DFT results

Within PBEsol, fcc Ni is found to have a unit cell volume (4 atoms) of 41.53 Å³ and a volume per atom of 10.38 Å³.
Within r²SCAN+U+rVV10, V(OH)Cl (R3m) is found to have a unit cell volume (hexagonal axes, 12 atoms) of 156.5 Å³ and a volume per atom of 13.04 Å³.
Within PBEsol, TiRu2Cu (P4/mmm) is found to have a unit cell volume (4 atoms) of 53.33 Å³ and a volume per atom of 13.33 Å³.
Within RPBE, BaSrTi2O6 (I4mm) is found to have a unit cell volume of 266.6 Å³ and a number of atoms in the cell of 20.